compound; space group; method; result
rhombohedral CeZrV2O6; R3; r²SCAN+U; "unit cell volume (hexagonal axes, 30 atoms) 366.6 Å³; volume per atom 12.22 Å³"
Ag2CdGeS4; Pc; HSE06; "unit cell volume 373.8 Å³; number of atoms in the cell 16; volume per atom 23.36 Å³"
ZnTe; F-43m; PET-OMat-S (machine-learned potential); "unit cell volume 236.3 Å³; number of atoms in the cell 8"
tetragonal NaCa2V3O10; P4/mmm; MACE-MPA-0 (machine-learned potential); unit cell volume (16 atoms) 201.1 Å³